{"compound": "calcium scandium oxide (CaSc2O4)", "space_group": "Pnma, No. 62", "system": "temperature: 300, mass of: Ca, mass: 157.2", "method": "Boltzmann equation in r2SCAN, with Ca's mass set to 157.2", "wave-like tunneling fraction of the lattice thermal conductivity at 300 K from the Boltzmann transport equation in r2SCAN with the mass of one element altered [%]": 9.72, "four-phonon scattering fraction for heat-carrying modes at 300 K from the Boltzmann transport equation with r2SCAN and an altered atomic mass for one element [%]": 7.7, "phonon MFP at 50% κL accumulation at 300 K from the r2SCAN BTE with the atomic mass of one element modified [nm]": 11.6, "a-axis lattice thermal conductivity κ_lat at 300 K with mass substitution on one element (r2SCAN, phonon BTE) [W/m·K]": 3.97, "r2SCAN lattice thermal conductivity κ_lat in the b direction at 300 K from the Boltzmann transport equation with one element's mass altered [W/m·K]": 9.20, "c-axis lattice thermal conductivity at 300 K from the Boltzmann transport equation in r2SCAN with the atomic mass of one element altered [W/m·K]": 3.10}
{"compound": "chalcopyrite copper aluminum sulfide", "space_group": "I-42d, No. 122", "system": "temperature: 300, mass of: Al, mass: 63.5", "method": "Boltzmann equation in r2SCAN, with Al's mass set to 63.5", "wave-like tunneling fraction of the lattice thermal conductivity at 300 K from the Boltzmann transport equation in r2SCAN with the mass of one element altered [%]": 1.52, "four-phonon scattering fraction for heat-carrying modes at 300 K from the Boltzmann transport equation with r2SCAN and an altered atomic mass for one element [%]": 14.0, "phonon MFP at 50% κL accumulation at 300 K from the r2SCAN BTE with the atomic mass of one element modified [nm]": 202.8, "a-axis lattice thermal conductivity κ_lat at 300 K with mass substitution on one element (r2SCAN, phonon BTE) [W/m·K]": 9.14, "r2SCAN lattice thermal conductivity κ_lat in the b direction at 300 K from the Boltzmann transport equation with one element's mass altered [W/m·K]": 9.14, "c-axis lattice thermal conductivity at 300 K from the Boltzmann transport equation in r2SCAN with the atomic mass of one element altered [W/m·K]": 9.49}